First-principles data

Compound, Symmetry, Method, Cell volume V (hexagonal axes) [Å³], Number of formula units Z
PtNi2Pb4, "R-3m, no. 166", r²SCAN, 452.9, 3